First-principles data

* orthorhombic MnVO4 (space group Cmcm): r²SCAN+U volume of the conventional unit cell (Z = 4) 282.5 Å³